Q: What does r2SCAN meta-GGA give for ordered ZnSe0.75S0.25 (space group R3m, no. 160)?
A: The formation energy per atom is -0.87 eV atom⁻¹.

Task: estimate the SevenNet-0 (machine-learned potential) result for MgZrPtAg (space group F-43m, no. 216).
Answer: formation energy per atom -0.59 eV atom⁻¹

Task: estimate the r2SCAN meta-GGA result for Mg2Rh4InSn (space group P4/mmm).
Answer: formation energy per atom -0.66 eV atom⁻¹

Q: What does r2SCAN meta-GGA give for La2Ni3Ge5 (space group Ibam, no. 72)?
A: The formation energy per atom is -0.69 eV atom⁻¹.

Q: What does r2SCAN meta-GGA give for RuIrGa2 (space group P4/mmm, no. 123)?
A: The formation energy per atom is -0.44 eV atom⁻¹.

Q: What does optB88-vdW give for GaScB2N4 (space group I-4m2, no. 119)?
A: The formation energy per atom is -0.62 eV atom⁻¹.

Task: estimate the r2SCAN meta-GGA result for Ba4Zn4Al (space group P42/n, no. 86).
Answer: formation energy per atom -0.12 eV atom⁻¹

Q: What does r²SCAN+rVV10 give for K3Sr2US6 (space group C2/m, no. 12)?
A: The formation energy per atom is -1.95 eV atom⁻¹.

Q: What does r2SCAN meta-GGA give for Ag3ZnO2 (space group P31m, no. 157)?
A: The formation energy per atom is -0.58 eV atom⁻¹.

Q: What does r2SCAN meta-GGA give for InGa3Sb2As2 (space group Pmm2, no. 25)?
A: The formation energy per atom is -0.30 eV atom⁻¹.

Task: estimate the r2SCAN meta-GGA result for La3Pd2Ag4 (space group C2/m, no. 12).
Answer: formation energy per atom -0.48 eV atom⁻¹

Task: estimate the r2SCAN meta-GGA result for LaCrSi2 (space group Cmcm, no. 63).
Answer: formation energy per atom -0.60 eV atom⁻¹

Q: What does mBEEF give for TiCo4Cu (space group F-43m, no. 216) (remark: doubtful)?
A: The formation energy per atom is -0.14 eV atom⁻¹.

Q: What does TM give for KTiCl3 (space group P63/mmc, no. 194)?
A: The formation energy per atom is -1.79 eV atom⁻¹.

Task: estimate the PET-MAD-S 1.6 (machine-learned potential) result for LaZnPS (space group R-3m, no. 166).
Answer: formation energy per atom -1.41 eV atom⁻¹

Task: estimate the r²SCAN+rVV10 result for Sr2Ca3LaTe6 (space group C2/m).
Answer: formation energy per atom -1.92 eV atom⁻¹